Calculated properties

defect chalcopyrite cadmium gallium telluride (space group I-4) | r2SCAN+rVV10 | net spin moment 0.0 Bohr magnetons per atom
VNbS4, ultrathin sheet, -2% uniaxial strain along the shortest lattice vector | DFT-LDA | net spin moment 0.0 Bohr magnetons per atom
LiCoAlF6 (space group R3) | r2SCAN+U (remark: the magnetic order is undecided) | net spin moment 0.0 Bohr magnetons per atom
PON (space group Fmm2) | r2SCAN+rVV10 | net spin moment 0.0 Bohr magnetons per atom
LiWF5 (space group P4/n) | r2SCAN+U | net spin moment 0.0 Bohr magnetons per atom
NdReOsB2 (space group Fdd2) | r2SCAN meta-GGA (remark: 4f moments left out) | net spin moment 0.0 Bohr magnetons per atom
KCoF4 (space group C2/c) | r2SCAN+U | net spin moment 0.0 Bohr magnetons per atom
LiNbVF6 (space group P4_2nm) | r2SCAN meta-GGA | net spin moment 0.6 Bohr magnetons per atom
LaIrGe3 (space group I4mm) | DFT (PBE) | net spin moment 0.0 Bohr magnetons per atom
Mn2RuTlTe (space group P4/nmm) | r2SCAN meta-GGA | net spin moment 0.0 Bohr magnetons per atom
KBaSb (space group P-62m) | r2SCAN meta-GGA | net spin moment 0.0 Bohr magnetons per atom
YbC2 (space group I4/mmm) | r2SCAN meta-GGA | net spin moment 0.1 Bohr magnetons per atom
LiPtAl (space group F-43m) | r2SCAN meta-GGA | net spin moment 0.0 Bohr magnetons per atom
LiBeN (space group Pnma) | DFT (PBE) | net spin moment 0.0 Bohr magnetons per atom
LaMgHg (space group P-62m) | r2SCAN meta-GGA | net spin moment 0.0 Bohr magnetons per atom
HgICl (space group Cmcm) | r2SCAN+D4 | net spin moment 0.0 Bohr magnetons per atom